{"compound": "CdZnSr₂O₂Se₂", "space_group": "Cm", "method": "r2SCAN", "average nearest-neighbor distance at the 2-coordinate Se site [Å]": 2.614}